Q: What does r2SCAN give for SrAlF5 [P212121]?
A: The EFG V_zz (Sr) is 3.18 ×10²¹ V/m², the EFG asymmetry (Sr) is 0.67, the Sr quadrupolar coupling magnitude is 23.4 MHz, the position of the highest-frequency peak in the strontium NQR spectrum is 3.76 MHz, the EFG V_zz (Al) is -1.56 ×10²¹ V/m² and the EFG asymmetry (Al) is 0.07.

Task: estimate the r2SCAN+rVV10 result for C17H11IN6 [Cc, No. 9].
Answer: EFG V_zz (I) -3.67 ×10²¹ V/m², EFG asymmetry (I) 0.26, I quadrupolar coupling magnitude 61.1 MHz and position of the highest-frequency peak in the iodine NQR spectrum 18.1 MHz

Q: What does r2SCAN+U give for MgCoF5 [P21/c]?
A: The EFG V_zz (Mg) is 1.61 ×10²¹ V/m², the EFG asymmetry (Mg) is 0.77, the Mg quadrupolar coupling magnitude is 7.76 MHz, the position of the highest-frequency peak in the magnesium NQR spectrum is 2.13 MHz, the EFG V_zz (Co) is 20.5 ×10²¹ V/m² and the EFG asymmetry (Co) is 0.60.

Task: estimate the r2SCAN result for BaZnIn2Ge [Imm2, No. 44].
Answer: EFG V_zz (Ba) 3.84 ×10²¹ V/m², EFG asymmetry (Ba) 0.01, Ba quadrupolar coupling magnitude 21.9 MHz, position of the highest-frequency peak in the barium NQR spectrum 11.0 MHz, EFG V_zz (Zn) -2.48 ×10²¹ V/m² and EFG asymmetry (Zn) 0.70

Task: estimate the r2SCAN result for ZnGeN2 [P21/c].
Answer: EFG V_zz (Zn) 3.78 ×10²¹ V/m², EFG asymmetry (Zn) 0.20, Zn quadrupolar coupling magnitude 11.2 MHz, position of the highest-frequency peak in the zinc NQR spectrum 3.32 MHz, EFG V_zz (Ge) 5.75 ×10²¹ V/m² and EFG asymmetry (Ge) 0.34

Task: estimate the r2SCAN result for Ag6GeF12 [R-3, No. 148].
Answer: EFG V_zz (Ag) 2.97 ×10²¹ V/m², EFG asymmetry (Ag) 0.15, EFG V_zz (Ge) 0.54 ×10²¹ V/m², EFG asymmetry (Ge) 0.00, Ge quadrupolar coupling magnitude 2.58 MHz and position of the highest-frequency peak in the germanium NQR spectrum 0.429 MHz

Task: estimate the r2SCAN result for Y2NiRh [P4/mmm].
Answer: EFG V_zz (Y) -2.47 ×10²¹ V/m², EFG asymmetry (Y) 0.73, EFG V_zz (Ni) 0.03 ×10²¹ V/m², EFG V_zz (Rh) -0.93 ×10²¹ V/m² and EFG asymmetry (Rh) 0.00

Q: What does r2SCAN+rVV10 give for Ba2Te3O8 [C2/c, No. 15]?
A: The EFG V_zz (Ba) is 6.83 ×10²¹ V/m², the EFG asymmetry (Ba) is 0.29, the Ba quadrupolar coupling magnitude is 39.0 MHz and the position of the highest-frequency peak in the barium NQR spectrum is 19.8 MHz.

Task: estimate the r2SCAN result for RbY2CuS4 [Cmcm, No. 63].
Answer: EFG V_zz (Rb) -2.05 ×10²¹ V/m², EFG asymmetry (Rb) 0.10, Rb quadrupolar coupling magnitude 6.62 MHz, position of the highest-frequency peak in the rubidium NQR spectrum 3.31 MHz, EFG V_zz (Y) 1.19 ×10²¹ V/m² and EFG asymmetry (Y) 0.16

Task: estimate the r2SCAN result for CaLaON [R3m, No. 160].
Answer: EFG V_zz (N) 1.30 ×10²¹ V/m², EFG asymmetry (N) 0.00, N quadrupolar coupling magnitude 0.644 MHz and position of the highest-frequency peak in the nitrogen NQR spectrum 0.483 MHz

Task: estimate the r2SCAN result for CuAgZnAl [P4mm, No. 99].
Answer: EFG V_zz (Cu) 1.02 ×10²¹ V/m², EFG asymmetry (Cu) 0.00, Cu quadrupolar coupling magnitude 5.42 MHz, position of the highest-frequency peak in the copper NQR spectrum 2.71 MHz, EFG V_zz (Ag) 1.36 ×10²¹ V/m² and EFG asymmetry (Ag) 0.00

Q: What does r2SCAN+U give for CoCr3(PO4)6 [P1, No. 1]?
A: The EFG V_zz (Co) is 18.3 ×10²¹ V/m², the EFG asymmetry (Co) is 0.06, the Co quadrupolar coupling magnitude is 186 MHz and the position of the highest-frequency peak in the cobalt NQR spectrum is 39.9 MHz.

Task: estimate the r2SCAN result for Sc2Co2CuZn5 [P4/mbm, No. 127].
Answer: EFG V_zz (Sc) -4.30 ×10²¹ V/m², EFG asymmetry (Sc) 0.42, Sc quadrupolar coupling magnitude 22.9 MHz, position of the highest-frequency peak in the scandium NQR spectrum 4.81 MHz, EFG V_zz (Co) 2.83 ×10²¹ V/m² and EFG asymmetry (Co) 0.04

Q: What does r2SCAN give for SrYSn6 [P4/mmm, No. 123]?
A: The EFG V_zz (Sr) is 1.32 ×10²¹ V/m², the EFG asymmetry (Sr) is 0.00, the Sr quadrupolar coupling magnitude is 9.72 MHz, the position of the highest-frequency peak in the strontium NQR spectrum is 1.62 MHz, the EFG V_zz (Y) is -1.83 ×10²¹ V/m² and the EFG asymmetry (Y) is 0.00.

Q: What does r2SCAN+rVV10 give for Sr2P7I [P213, No. 198]?
A: The EFG V_zz (I) is -8.56 ×10²¹ V/m², the EFG asymmetry (I) is 0.00, the I quadrupolar coupling magnitude is 142 MHz and the position of the highest-frequency peak in the iodine NQR spectrum is 42.7 MHz.

Task: estimate the r2SCAN+rVV10 result for Ca2ZnSb2 [P21/c, No. 14].
Answer: EFG V_zz (Zn) 4.60 ×10²¹ V/m², EFG asymmetry (Zn) 0.52, Zn quadrupolar coupling magnitude 13.6 MHz and position of the highest-frequency peak in the zinc NQR spectrum 3.88 MHz

Task: estimate the r2SCAN result for TaRhPd2 [P4/mmm].
Answer: EFG V_zz (Pd) -7.49 ×10²¹ V/m², EFG asymmetry (Pd) 0.39, Pd quadrupolar coupling magnitude 120 MHz and position of the highest-frequency peak in the palladium NQR spectrum 34.9 MHz

Q: What does r2SCAN give for Li3Mg2RuO6 [C2/m]?
A: The EFG V_zz (Mg) is 0.31 ×10²¹ V/m², the EFG asymmetry (Mg) is 0.26, the Mg quadrupolar coupling magnitude is 1.52 MHz, the position of the highest-frequency peak in the magnesium NQR spectrum is 0.449 MHz, the EFG V_zz (Ru) is 0.73 ×10²¹ V/m² and the EFG asymmetry (Ru) is 0.75.

Q: What does r2SCAN+rVV10 give for In2GaAlS4 [I-4]?
A: The EFG V_zz (Ga) is 4.79 ×10²¹ V/m², the EFG asymmetry (Ga) is 0.00, the Ga quadrupolar coupling magnitude is 19.8 MHz, the position of the highest-frequency peak in the gallium NQR spectrum is 9.90 MHz, the EFG V_zz (Al) is 2.07 ×10²¹ V/m² and the EFG asymmetry (Al) is 0.00.

Q: What does r2SCAN give for BaBiZnF7 [P21/c, No. 14]?
A: The EFG V_zz (Ba) is -8.08 ×10²¹ V/m², the EFG asymmetry (Ba) is 0.58, the Ba quadrupolar coupling magnitude is 46.1 MHz, the position of the highest-frequency peak in the barium NQR spectrum is 24.3 MHz, the EFG V_zz (Bi) is 9.61 ×10²¹ V/m² and the EFG asymmetry (Bi) is 0.59.

Q: What does r2SCAN+rVV10 give for Tl3YSn2Se6 [C2/m, No. 12]?
A: The EFG V_zz (Y) is 1.57 ×10²¹ V/m², the EFG asymmetry (Y) is 0.69, the EFG V_zz (Sn) is 0.20 ×10²¹ V/m² and the EFG asymmetry (Sn) is 0.24.

Q: What does r2SCAN give for V6NiPd [Pm-3]?
A: The EFG V_zz (V) is 2.25 ×10²¹ V/m², the EFG asymmetry (V) is 0.29, the V quadrupolar coupling magnitude is 2.83 MHz, the position of the highest-frequency peak in the vanadium NQR spectrum is 0.601 MHz, the EFG V_zz (Ni) is 0.35 ×10²¹ V/m² and the EFG asymmetry (Ni) is 0.53.

Q: What does r2SCAN give for ZrNiB4 [Pbam, No. 55]?
A: The EFG V_zz (Zr) is -1.35 ×10²¹ V/m², the EFG asymmetry (Zr) is 0.62, the Zr quadrupolar coupling magnitude is 5.75 MHz, the position of the highest-frequency peak in the zirconium NQR spectrum is 1.62 MHz, the EFG V_zz (Ni) is 3.44 ×10²¹ V/m² and the EFG asymmetry (Ni) is 0.22.

Task: estimate the r2SCAN+rVV10 result for C32H30Fe2N4O2 [P-1].
Answer: EFG V_zz (Fe) 11.5 ×10²¹ V/m², EFG asymmetry (Fe) 0.04, EFG V_zz (O) -16.6 ×10²¹ V/m², EFG asymmetry (O) 0.14, O quadrupolar coupling magnitude 10.3 MHz and position of the highest-frequency peak in the oxygen NQR spectrum 3.07 MHz

Task: estimate the r2SCAN result for Ba2PtAgZn [P21/m, No. 11].
Answer: EFG V_zz (Ag) 6.57 ×10²¹ V/m², EFG V_zz (Zn) -4.81 ×10²¹ V/m², EFG asymmetry (Zn) 0.73, Zn quadrupolar coupling magnitude 14.2 MHz and position of the highest-frequency peak in the zinc NQR spectrum 3.93 MHz

Task: estimate the r2SCAN result for La3Rh7B2 [I4/mmm].
Answer: EFG V_zz (B) -0.17 ×10²¹ V/m², EFG asymmetry (B) 0.00, B quadrupolar coupling magnitude 0.172 MHz and position of the highest-frequency peak in the boron NQR spectrum 0.086 MHz

Task: estimate the r2SCAN result for AgCdRhF6 [P42nm, No. 102].
Answer: EFG V_zz (Ag) 1.82 ×10²¹ V/m², EFG asymmetry (Ag) 0.71, EFG V_zz (Cd) 3.72 ×10²¹ V/m², EFG asymmetry (Cd) 0.07, EFG V_zz (Rh) 2.76 ×10²¹ V/m² and EFG asymmetry (Rh) 0.10

Task: estimate the r2SCAN result for Cu2Au7Al2 [Immm, No. 71].
Answer: EFG V_zz (Cu) -3.28 ×10²¹ V/m², EFG asymmetry (Cu) 0.33, Cu quadrupolar coupling magnitude 17.4 MHz, position of the highest-frequency peak in the copper NQR spectrum 8.87 MHz, EFG V_zz (Al) 1.60 ×10²¹ V/m² and EFG asymmetry (Al) 0.77

Task: estimate the r2SCAN result for Pd3AuGa4 [R3].
Answer: EFG V_zz (Pd) 0.84 ×10²¹ V/m², EFG asymmetry (Pd) 0.82, Pd quadrupolar coupling magnitude 13.4 MHz and position of the highest-frequency peak in the palladium NQR spectrum 3.65 MHz

Task: estimate the r2SCAN+U result for Ba3MnRu2O9 [P-3m1].
Answer: EFG V_zz (Mn) -0.33 ×10²¹ V/m², EFG asymmetry (Mn) 0.00, Mn quadrupolar coupling magnitude 2.60 MHz, position of the highest-frequency peak in the manganese NQR spectrum 0.779 MHz, EFG V_zz (Ru) -0.57 ×10²¹ V/m² and EFG asymmetry (Ru) 0.00

Q: What does r2SCAN give for VMnIrGa [I-4m2]?
A: The EFG V_zz (Ga) is 1.18 ×10²¹ V/m², the EFG asymmetry (Ga) is 0.00, the Ga quadrupolar coupling magnitude is 4.88 MHz and the position of the highest-frequency peak in the gallium NQR spectrum is 2.44 MHz.

Task: estimate the r2SCAN+rVV10 result for CsRb2HTe [P4/mmm].
Answer: EFG V_zz (Cs) -4.16 ×10²¹ V/m², EFG asymmetry (Cs) 0.00, Cs quadrupolar coupling magnitude 0.345 MHz, position of the highest-frequency peak in the cesium NQR spectrum 0.074 MHz, EFG V_zz (Rb) -3.47 ×10²¹ V/m² and EFG asymmetry (Rb) 0.07